PET-OMat-S (machine-learned potential) predicts that defect chalcopyrite CdIn2Se4 (space group I-4) has a cell volume of 427.1 Å³ and a number of atoms in the cell of 14.

r²SCAN predicts that CaGaSnN3 (space group R3m) has a volume of the conventional unit cell (hexagonal axes, 18 atoms) of 226.3 Å³.

rev-vdW-DF2 gives monoclinic SrCaMg4P2As2 (space group Cm) a conventional cell volume (20 atoms) of 463.3 Å³.

GGA-PBE predicts that cubic Hg3Se2Cl2 (space group I2_13) has a cell volume of 821.5 Å³, a number of atoms in the cell of 28 and a volume per atom of 29.34 Å³.